Simulation summary

Task: estimate the PBE+D3 result for rock-salt NaF (Fm-3m).
Answer: cell volume (Z = 4) 100.9 Å³ and volume per atom 12.62 Å³

Q: What does hybrid DFT (HSE06) give for In3PS3 (Cm)?
A: The cell volume (Z = 2) is 380.8 Å³.

Task: estimate the DFT (r2SCAN) result for CoPt2Ni (P4/mmm).
Answer: unit cell volume 52.96 Å³ and number of formula units Z 1

Q: What does r2SCAN+U give for Sr4Fe4O11 (I4/mmm, no. 139)?
A: The cell volume V (38 atoms) is 464.4 Å³.

Q: What does r2SCAN+D3(BJ)-ATM give for Mo2S3Se (Pmc21, no. 26)?
A: The volume of the unit cell is 225.7 Å³ and the number of formula units Z is 2.

Task: estimate the DFT (PBE) result for Mn6RuPdN2 (P4/mmm) (remark: doubtful).
Answer: cell volume V 116.9 Å³ and number of atoms in the cell 10

Task: estimate the LAK result for ScIrRu2 (P4/mmm, no. 123).
Answer: unit cell volume 62.31 Å³, number of atoms in the cell 4 and volume per atom 15.58 Å³

Q: What does PET-OMAD-S (machine-learned potential) give for Ta3ZrW2 (P4/mmm)?
A: The unit cell volume is 105.6 Å³ and the number of formula units Z is 1.

Q: What does WC give for GeCdZn4O6 (R3, no. 146)?
A: The unit cell volume (hexagonal axes) is 452.9 Å³, the number of formula units Z is 3 and the volume per atom is 12.58 Å³.

Task: estimate the PBE+U result for MgAgCoF6 (P-31c, no. 163).
Answer: unit cell volume (18 atoms) 226.4 Å³

Task: estimate the DFT (PBEsol) result for CsRbSe (P4/nmm, no. 129).
Answer: unit cell volume (6 atoms) 246.2 Å³

Task: estimate the MACE-MPA-0 (machine-learned potential) result for GeSiO4 (P21, no. 4).
Answer: cell volume V 190.4 Å³, number of formula units Z 2 and volume per atom 15.87 Å³

Q: What does r2SCANh give for Co3O2(BO3) (Pbam)?
A: The unit cell volume (Z = 4) is 326.2 Å³ and the volume per atom is 9.060 Å³.

Q: What does HSE06+D3(BJ) give for InSbSe (Pm, no. 6)?
A: The unit cell volume is 188.3 Å³ and the number of formula units Z is 2.

Task: estimate the DFT (r2SCAN) result for Hf2N2Se (P63/mmc, no. 194).
Answer: volume of the conventional unit cell (Z = 2) 149.3 Å³

Task: estimate the MACE-MPA-0 (machine-learned potential) result for V5Fe (Cmmm, no. 65).
Answer: unit cell volume 154.4 Å³, number of formula units Z 2 and volume per atom 12.87 Å³

Task: estimate the DFT (r2SCAN) result for ThAsTe (P4/nmm).
Answer: unit cell volume (Z = 2) 166.3 Å³ and volume per atom 27.72 Å³

Q: What does DFT (r2SCAN) give for Sc3AgZn8 (P3m1, no. 156)?
A: The unit cell volume is 193.0 Å³ and the number of atoms in the cell is 12.

Task: estimate the rev-vdW-DF2 result for ScInTe3 (Cmc21, no. 36).
Answer: unit-cell volume (20 atoms) 656.2 Å³

Q: What does PET-OMat-S (machine-learned potential) give for LaAg5 (F-43m, no. 216)?
A: The cell volume (24 atoms) is 502.7 Å³.

Q: What does revTPSS give for Sc2Al (P63/mmc, no. 194)?
A: The volume of the conventional unit cell is 125.6 Å³ and the number of formula units Z is 2.

Q: What does DFT (r2SCAN) give for PbCuAsO4 (P-1, no. 2)?
A: The unit cell volume (14 atoms) is 214.8 Å³.

Q: What does HSE12 give for Zr3NbMg2C2 (P3m1)?
A: The unit cell volume (8 atoms) is 144.8 Å³.

Q: What does DFT (PBEsol) give for SrLu2F8 (C2/m)?
A: The unit cell volume (Z = 2) is 278.6 Å³ and the volume per atom is 12.66 Å³.